First-principles data

r2SCAN run on orthorhombic Nb6Cr5Mn intermetallic in Immm finished: magnetisation = 0.24 T, spin polarisation at Fermi level = -60 %
r2SCAN+U run on orthorhombic cobalt scandium iridium oxide (CoSc2IrO8) in Cmmm finished: magnetisation = 0.17 T, spin polarisation at Fermi level = -89 %
r2SCAN run on cubic magnesium cobalt antimonide (Mg4Co7Sb6) in Im-3m finished: magnetisation = 0.024 T, spin polarisation at Fermi level = -1 %
r2SCAN run on hexagonal ZrCu3Al2 intermetallic in P6/mmm finished: magnetisation = 0.069 T, spin polarisation at Fermi level = 0.0 %
r2SCAN run on tetragonal NbNi8 intermetallic in I4/mmm finished: magnetisation = 0.29 T, spin polarisation at Fermi level = -68 %
r2SCAN+U+rVV10 run on monoclinic cesium copper vanadium chloride (CsCuVCl6) in C2 finished: magnetisation = 0.044 T
r2SCAN run on rhombohedral La4MgZn2 intermetallic in R-3m finished: magnetisation = 0.022 T, spin polarisation at Fermi level = 0.0 %
r2SCAN+U run on monoclinic strontium cobalt ruthenium oxide (SrCoRuO5) in C2/c finished: magnetisation = 0.11 T